Simulation summary

Task: estimate the r2SCAN result for PuNbO6 (R-3).
Answer: total spin moment per formula unit 0.00 μB

Q: What does WC give for Co4Al3Ge (Pmmm) (remark: other calculations of this phase find no net moment)?
A: The total spin moment per formula unit is 1.36 μB.

Task: estimate the HSEsol result for cadmium silicon phosphide (Pca21).
Answer: total spin moment per formula unit 0.00 μB

Q: What does r2SCAN give for RbTlPuF6 (P-31c)?
A: The total spin moment per formula unit is 4.00 μB.

Task: estimate the r2SCAN result for ZnBe2Se3 (Cc).
Answer: total spin moment per formula unit 0.00 μB

Task: estimate the r2SCAN result for Y2CoIn8 (P4/mmm).
Answer: total spin moment per formula unit 0.00 μB

Task: estimate the r2SCAN result for BaCaPb (P63/mmc).
Answer: total spin moment per formula unit 0.00 μB

Task: estimate the PBE result for V4Cr3Sn (Im-3m).
Answer: total spin moment per formula unit 0.00 μB

Q: What does PBEsol+U give for MgCd2CuO4 (P3m1) (remark: another spin order may be lower)?
A: The total spin moment per formula unit is 1.01 μB.

Task: estimate the PBEsol result for molybdenum mononitride (P-6m2).
Answer: total spin moment per formula unit 0.00 μB

Task: estimate the r2SCAN result for CuMnO3 (R3c).
Answer: total spin moment per formula unit 2.0 μB

Q: What does r2SCAN give for rock-salt titanium carbide (Fm-3m)?
A: The total spin moment per formula unit is 0.00 μB.